## K2Ag2CaCl6 (C2/m)
r2SCAN+rVV10 results
mean K Bader volume: 22.2 Å^3
mean Ag Bader volume: 23.1 Å^3
mean Ca Bader volume: 13.0 Å^3
mean Cl Bader volume: 33.3 Å^3

## In4LaNi (Pmma)
DFT-r2SCAN results
ε2 at 3 eV excluding the intraband (Drude) term: 19
ε2 at 5 eV excluding the intraband (Drude) term: 5.9

## InMgTiCl6 (P312)
DFT-PBEsol results
remark: without LO-TO splitting
top zone-centre optical mode: 334 cm-1

## As44Si20Se36 glass
r2SCAN+rVV10 results
remark: a learned potential made the glass
dens.: 3.90 g/cm³

## AlRbS2 (C2/c)
r2SCAN+rVV10 results
mass per unit volume: 2.66 g/cm³
crystal binding energy relative to isolated atoms: 4.19 eV/atom

## CmIn (P4/mmm)
DFT-r2SCAN results
reflectivity (450 nm): 51 %
reflectivity (550 nm): 54 %
reflectivity (633 nm): 56 %
reflectivity (650 nm): 56 %

## Cs2H5KOZr (I4mm), +1% uniaxial strain along [100]
DFT-PBEsol results
lowest q = 0 optical phonon frequency ν_opt (minus sign if imaginary): -109.9 cm-1
one-third of the trace of the high-frequency dielectric tensor: 3.326
zero-frequency electronic refractive index (directional average): 1.824

## P2S6Sc (R3)
r2SCAN+rVV10 results
phonon free energy Fph(50 K): 47 meV atom⁻¹
phonon free energy Fph(100 K): 44 meV atom⁻¹
phonon free energy Fph(200 K): 30 meV atom⁻¹
phonon free energy Fph(298 K): 6 meV atom⁻¹
phonon free energy Fph(600 K): -106 meV atom⁻¹
phonon free energy Fph(1000 K): -313 meV atom⁻¹

## Ir3Mn2Ti (Cmmm)
DFT-r2SCAN results
saturation magnetization: 1.22 T
Fermi-level spin polarization: 84 %

## AgLa2OP2 (C2/m), S(O) defect, in the growth that favours it most
r2SCAN with HSE06 band edges results
E_form (EF at midgap): 1.61 eV

## Na2O7Si2V (C2/c)
r2SCAN+U results
volume: 11.0 Å³/atom

## BaBi2Pt2 (P21/m)
r2SCAN+rVV10 results
ε2 at 0.5 eV excluding the intraband (Drude) term: 62
ε2 at 0.75 eV excluding the intraband (Drude) term: 36
ε2 at 1 eV excluding the intraband (Drude) term: 26
ε2 at 1.25 eV excluding the intraband (Drude) term: 20
ε2 at 1.5 eV excluding the intraband (Drude) term: 16
ε2 at 2 eV excluding the intraband (Drude) term: 12

## YCo3Ga2 (P6/mmm)
DFT-r2SCAN results
shear modulus of elasticity: 58.4 GPa
Young modulus: 153 GPa
Poisson's ratio: 0.31
mass per unit volume: 7.57 g/cm³
hydrostatic bulk modulus: 131 GPa
universal anisotropic index: 0.06

## La2LiLu5Pd4 (P4/mmm)
DFT-r2SCAN results
highest zone-centre vibrational wavenumber excluding the longitudinal-optical (LO) shift: 275 cm-1
minimum optical vibrational frequency: 22 cm-1
vibrational frequency of lanthanum moving in phase with its own copies: 62 cm-1

## Ag3LaS3 (R-3)
DFT-r2SCAN results
rms vibrational amplitude of silver in the c direction at 298 K: 0.152 Å
root-mean-square displacement of silver perpendicular to the c axis at 298 K: 0.156 Å
rms vibrational amplitude of lanthanum in the c direction at 298 K: 0.096 Å
root-mean-square displacement of lanthanum perpendicular to the c axis at 298 K: 0.094 Å
rms vibrational amplitude of sulfur in the c direction at 298 K: 0.110 Å
root-mean-square displacement of sulfur perpendicular to the c axis at 298 K: 0.110 Å

## ZrTi4Se10 (P-3m1), at 3 GPa
HSE06+D3(BJ) results
calculated band gap Eg: 0.00 eV

## zinc-blende GaSb (F-43m), Ag(Ga) defect, 12.5% Ag
DFT-HSE06 results
remark: doubtful: the moment doesn't fit the electron count, so bands are partly filled on this k-mesh
calculated HOMO-LUMO gap: 0.000 eV
net spin magnetic moment per cell: 0.750 μB
largest local spin magnetic moment μ_spin: 0.121 μB

## U3Ru2NiAl3 (P-62m)
DFT (LDA) results
density of states N(E) averaged over approximately EF ± 0.2 eV: 1.921 states/eV per atom
spin polarization near EF: 53.45 %
largest local spin magnetic moment μ_spin: 1.245 μB

## Ca3IrSr6 (Cmcm), Ir-193 Mossbauer data
DFT-r2SCAN results
Ir Mössbauer isomer shift with respect to iridium metal: 2.91 mm/s

## CuFSeSr (P4/nmm), holes
HSE06 + SOC results
(S²σ/τ)_max at room temperature: 10 ×10¹⁰ W/(m K² s)
(S²σ/τ)_max at T = 600 K: 28 ×10¹⁰ W/(m K² s)
(S²σ/τ)_max at T = 900 K: 42 ×10¹⁰ W/(m K² s)

## Al3Pt4Zr2 (Cmce)
DFT-r2SCAN results
ε2 at 0.5 eV excluding the intraband (Drude) term: 53
ε2 at 0.75 eV excluding the intraband (Drude) term: 40
ε2 at 1 eV excluding the intraband (Drude) term: 35
ε2 at 1.25 eV excluding the intraband (Drude) term: 31
ε2 at 1.5 eV excluding the intraband (Drude) term: 27
ε2 at 2 eV excluding the intraband (Drude) term: 18

## C49 ZrSi2(010) grown on monoclinic Ni3Sn4(100)
r2SCAN+rVV10 results
interface separation energy: 3.03 J/m^2
shortest distance across the interface: 2.23 Å
contact potential difference: 0.73 eV

## amorphous Al43Si34Y23 oxide
DFT-r2SCAN results
remark: a learned potential made the glass
calculated bandgap with tail states: 4.487 eV

## Sb(0001) on HfO2(100) (polar orthorhombic hafnia structure)
r2SCAN+rVV10 results
interfacial distance: 2.36 Å